Calculated properties

1. Ni₄Si (#87): r²SCAN (remark: metallic, and in good metals electrons carry most of the heat) bulk/shear modulus ratio 3.40, P-wave velocity VP 6.29 km s⁻¹, shear wave velocity 2.89 km s⁻¹, average elastic wave velocity vm 3.26 km s⁻¹, θ_Debye 444 K, minimum lattice thermal conductivity κ_min 1.4 W m-1 K-1
2. K₃Na₂ZnF₉ (#164): r²SCAN plasma frequency 0.74 eV, root mean square (RMS) electron velocity on the Fermi surface 0.57 ×10⁵ m/s, product of resistivity and mean free path 58.0 ×10⁻¹⁶ Ω m², lowest Drude plasma frequency 0.27 eV, largest principal plasma frequency 0.89 eV, ρλ along the most favorable axis 41.7 ×10⁻¹⁶ Ω m²